First-principles data

We ran r2SCAN+rVV10 with HSE06 band edges on a Cr(110)/AlF$_{3}$(10$\bar{1}$0) (rhombohedral trifluoride structure) stack and found that its electron barrier height is 3.25 eV.
When Fd-3m LuIr2(100) on Pnma Sb2S3(100) is calculated with r2SCAN+rVV10 with HSE06 band edges (remark: this method failed a lab check: a barrier's change between two metals on one substrate), the electron barrier height is 1.31 eV and the hole barrier height is 0.48 eV.
When Fm-3m PaN(111) on P-31m InSiTe3(0001) is calculated with r2SCAN+rVV10 with HSE06 band edges (remark: this method failed a lab check: a barrier's change between two metals on one substrate), the electron barrier height is 0.01 eV and the hole barrier height is 0.87 eV.
We ran r2SCAN+rVV10 with HSE06 band edges on I41/amd YSi2(001) on F-43m ZnTe(100) (remark: this method failed a lab check: a barrier's change between two metals on one substrate) and found that its electron barrier height is 1.56 eV and its hole barrier height is 0.474 eV.
When Pd(111)/BaAl$_{2}$O$_{4}$(0001) is calculated with r2SCAN+rVV10 with HSE06 band edges (remark: this method failed a lab check: a barrier's change between two metals on one substrate), the electron barrier height is 2.81 eV and the hole barrier height is 2.83 eV.
When PtTe(0001)/RbH(110) is calculated with r2SCAN+rVV10 with HSE06 band edges (remark: this method failed a lab check: a barrier's change between two metals on one substrate), the electron barrier height is 3.22 eV and the hole barrier height is 0.683 eV.
We ran r2SCAN with HSE06 band edges on TaMoN deposited on AlSb(001) (remark: this method failed its lab check) and found that its electron barrier height is 1.11 eV and its hole barrier height is 0.46 eV.
When P-31c Ti6O(10-10) on P63mc GaN(10-10) is calculated with r2SCAN+rVV10 with HSE06 band edges (remark: this method failed a lab check: a barrier's change between two metals on one substrate), the electron barrier height is 0.54 eV and the hole barrier height is 2.66 eV.
When NiSb$_{2}$(010)/Ag$_{2}$ZnSiS$_{4}$(010) is calculated with r2SCAN+rVV10 with HSE06 band edges (remark: this method failed a lab check: a barrier's change between two metals on one substrate), the electron barrier height is 1.52 eV and the hole barrier height is 1.46 eV.
We ran r2SCAN+rVV10 with HSE06 band edges on Ta(100)/Ca$_{3}$Ti$_{2}$O$_{7}$(100) (remark: this method failed a lab check: a barrier's change between two metals on one substrate) and found that its electron barrier height is 0.23 eV and its hole barrier height is 3.81 eV.
When ZrS(001)/InSb(110) is calculated with r2SCAN+rVV10 with HSE06 band edges (remark: this method failed a lab check: a barrier's change between two metals on one substrate), the electron barrier height is 0.08 eV and the hole barrier height is 0.01 eV.
We ran r2SCAN with HSE06 band edges on V$_{3}$Sn deposited on CdZnTe$_{2}$(110) (remark: this method failed its lab check) and found that its electron barrier height is 0.63 eV and its hole barrier height is 0.85 eV.
When a Ru(0001)/Y$_{2}$Si$_{2}$O$_{7}$(110) (thortveitite structure) stack is calculated with r2SCAN+rVV10 with HSE06 band edges, the electron barrier height is 2.56 eV.
When GaN covered by Si$_{0.9}$Zn$_{0.1}$O$_{1.9}$ is calculated with r2SCAN with hybrid band edges (remark: a learned potential made the glass; this method failed a lab check: barrier for electrons), the ΔE$_{c}$ (insulator relative to the semiconductor) is 3.19 eV.
We ran r2SCAN with HSE06 band edges on Hf$_{3}$Si$_{2}$ deposited on InP(110) (remark: this method failed a lab check: a barrier's change between two contacts on one III–V crystal; this method failed a lab check: a barrier's change between two nitrides or other such compounds on Si or Ge) and found that its electron barrier height is 0.32 eV and its hole barrier height is 1.02 eV.
When Ti$_{3}$AlN(110)/BaSnO$_{3}$(110), lattice match 2 is calculated with r2SCAN+rVV10 with HSE06 band edges (remark: this method failed a lab check: a barrier's change between two metals on one substrate), the electron barrier height is -0.795 eV and the hole barrier height is 3.38 eV.